Calculated properties

crystal	space group	theory	result
HfMoAs	No. 189	DFT-r2SCAN	plasma energy ħω_p along a 1.9 eV; plasma frequency ωp along c 3.3 eV
Ca2Pt2Cd	No. 71	DFT-r2SCAN	ħω_p 5.1 eV; rms Fermi velocity 0.74 ×10⁶ m/s; spin-summed density of states at the Fermi energy 0.40 per eV per atom; electron–phonon coupling constant λ 0.25; λtr 0.24; energy below which phonons contribute 50% of the transport coupling constant λtr 9.9 meV
Ba2IrO3	No. 71	DFT-r2SCAN	plasma energy ħω_p along a 5.2 eV; b-axis plasma energy 0.75 eV; plasma frequency ωp along c 0.17 eV
half-Heusler MgCuSb	No. 216	DFT-r2SCAN	ħω_p 2.2 eV; rms Fermi velocity 0.58 ×10⁶ m/s; spin-summed density of states at the Fermi energy 0.11 per eV per atom; electron–phonon coupling constant λ 0.11; λtr 0.11; energy below which phonons contribute 50% of the transport coupling constant λtr 15 meV